Simulation summary

With vdW-DF-cx, we obtain for orthorhombic Ru₃Co₂Rh₃ in Pmm2 (remark: another spin order may be lower) a magnetic moment per formula unit of 1.66 μB. With DFT-PBEsol, we obtain for Ta2O5 in I-4 a magnetic moment per formula unit of 0.00 μB. Calculations on tetragonal Ba₃SrZr₄O₁₁Te in P4/nmm with DFT-r2SCAN yield a magnetic moment per formula unit of 0.00 μB. With r²SCAN+D4, we obtain for orthorhombic tellurium tetrafluoride (TeF₄) in P2₁2₁2₁ a magnetic moment per formula unit of 0.00 μB. Calculations on Zr3Tc2Ge3 in Cmcm with DFT-r2SCAN yield a magnetic moment per formula unit of 0.00 μB. With r²SCAN+rVV10, we obtain for Sb2SiPO8Te(PO4) in P21/m a magnetic moment per formula unit of 0.00 μB. With PBE+U, we obtain for NaAg3Fe4F12 in Pm a magnetic moment per formula unit of 0.00 μB. Calculations on rhombohedral La₁₅ScGa₁₆O₄₈ in R32 with DFT-HSE06 yield a magnetic moment per formula unit of 0.00 μB.